Calculated properties

GaFeCo2 (#123) was studied in r2SCAN with spin–orbit coupling, where its orbital moment of Co for c-axis magnetisation equals 0.048 μB and its Co orbital moment for magnetization along the a axis equals 0.049 μB.